DFT results

| Compound | Symmetry | Method | Real permittivity ε′ at 633 nm | Imaginary part of the relative permittivity at 633 nm |
|---|---|---|---|---|
| AcTl3 | Pm-3m | r2SCAN | -17 | 16 |
| HfNb8B12 | Immm | r2SCAN | 1.7 | 20 |